{"formula": "CuMoO4", "sg": "Cmcm", "xc": "r²SCAN", "ΔE_f [eV atom⁻¹]": -1.60, "experimental value": "CuMoO4 (P-1): formation enthalpy = -225 kcal/mol (298 K)"}